Calculations on SrLa₂Se₂S₂ (No. 43) with HSE06 hybrid DFT yield a magnetic moment of 0.00 μB/formula unit.
Calculations on NbSe4 (P4/mcc) with r2SCAN meta-GGA yield a magnetic moment of 0.00 μB/formula unit.
With r2SCAN meta-GGA, we obtain for zinc chromium oxide (ZnCrO₃) (No. 148) (remark: another spin order may be lower) a magnetic moment of 2.0 μB/formula unit.
Calculations on Zn₂GeO₃ (No. 33) with r2SCAN meta-GGA yield a magnetic moment of 0.00 μB/formula unit.
Calculations on calcium iridium oxide (Ca₃IrO₆) (No. 148) with r2SCAN meta-GGA yield a magnetic moment of 0.00 μB/formula unit.
With r²SCAN+rVV10, we obtain for Sr₂(CN₂)Cl₂ (No. 12) a magnetic moment of 0.00 μB/formula unit.
Calculations on Hf₅VNb₂Co₄ intermetallic (No. 139) with r2SCAN meta-GGA (remark: another spin order may be lower) yield a magnetic moment of 5.66 μB/formula unit.
Calculations on lead zirconium ruthenium oxide (Pb₂ZrRuO₆) (No. 107) with WC (remark: another spin order may be lower) yield a magnetic moment of 1.87 μB/formula unit.
With r2SCAN meta-GGA, we obtain for KNb5O8 (C2/m) a magnetic moment of 0.00 μB/formula unit.
With BEEF-vdW, we obtain for FePt (Fddd) (remark: another spin order may be lower) a magnetic moment of 3.36 μB/formula unit.
Calculations on Mg₃Sn intermetallic (No. 194) with r2SCAN meta-GGA yield a magnetic moment of 0.00 μB/formula unit.
With DFT (PBEsol), we obtain for Sc₄HfZrCo₆ intermetallic (No. 139) (remark: another spin order may be lower) a magnetic moment of 2.31 μB/formula unit.
Calculations on manganese iron zinc silicide (Mn₆FeZnSi₂) (No. 87) with r2SCAN meta-GGA yield a magnetic moment of 5.02 μB/formula unit.
Calculations on CoMn₂Ti₃(PO₄)₆ (No. 146) with r²SCAN+U (remark: the magnetic order is undecided) yield a magnetic moment of 13.00 μB/formula unit.
With HSE06 hybrid DFT, we obtain for CaLu2HfO6 (R3) a magnetic moment of 0.00 μB/formula unit.
Calculations on cesium strontium manganese bromide (Cs₂SrMnBr₆) (No. 225) with DFT-LDA (remark: another spin order may be lower) yield a magnetic moment of 5.0 μB/formula unit.
Calculations on WTeO₆ (No. 14) with r2SCAN meta-GGA yield a magnetic moment of 0.00 μB/formula unit.
Calculations on half-Heusler ZrIrSb with HSEsol yield a magnetic moment of 0.00 μB/formula unit.
Calculations on manganese chromium telluride (MnCr₂Te₆) (No. 12) with r²SCAN+rVV10 yield a magnetic moment of 8.21 μB/formula unit.
Calculations on Co₂Ni₂Cu₃ intermetallic (No. 44) with DFT (PBEsol) (remark: another spin order may be lower) yield a magnetic moment of 4.20 μB/formula unit.
Calculations on Y4Ga2O9 (P21/c) with r2SCAN meta-GGA yield a magnetic moment of 0.00 μB/formula unit.
With DFT-LDA, we obtain for strontium calcium ruthenium oxide (SrCaRu₂O₆) (No. 121) (remark: another spin order may be lower) a magnetic moment of 2.43 μB/formula unit.
Calculations on Ti₃OsIr intermetallic (No. 123) with r2SCAN meta-GGA yield a magnetic moment of 0.00 μB/formula unit.
With r2SCAN meta-GGA, we obtain for TlMnNpS4 (P21/m) a magnetic moment of 7.0 μB/formula unit.